First-principles data

formula & symmetry & case & functional & result \\
\hline
B2 ScRu & Pm-3m & +1% biaxial strain in the (001) plane & PBEsol & lowest optical-branch frequency at the BZ center (negative for an imaginary mode) 212.4 cm^-1 \\
Hf$_3$Mo & Fm$\bar{3}$m & - & r2SCAN+rVV10 & cell volume per atom 19.7 Å³/atom \\